Simulation summary

[r2SCAN with HSE06 band edges] CaAlO4B in Ccc2, no. 37, antisite boron on the aluminum sublattice: PL band width W(300 K) for electron capture by the +1 state = 0.88 eV
[r2SCAN+rVV10] PaCe3K3Se8 in R-3m, no. 166: site-resolved magnetic moment (Ce) = 1.01 Bohr magnetons, site-resolved magnetic moment (Pa) = 0.95 Bohr magnetons
[DFT (r2SCAN)] SrLi4P2 in R-3m, no. 166: high-frequency dielectric constant = 6.67, ionic dielectric constant = 8.01, refraction index = 2.58, optical anisotropy Δn = 0.138, optical reflectivity at photon energies below Eg = 0.195, αe = 19.5 Å³ per formula unit
[DFT (r2SCAN)] Sc5Ni4Ir in P4/mmm: R(450 nm) = 35 %, R(550 nm) = 34 %, R(633 nm) = 45 %, R(650 nm) = 48 %